Computed values

At the r2SCAN+rVV10 level, yttrium fluoride [Cmcm, No. 63] shows a compression modulus of 123 GPa.